When a (100)-oriented V7W2Mo2 surface [C2/m, #12] (t_film = 16.2 Å) is calculated with HSE06, the density of states within about 0.2 eV of the Fermi level is 0.737 states/eV per atom.

We ran r2SCAN on K2SrOsO6 [I4/m, #87] and found that its volume is 15.5 Å³/atom.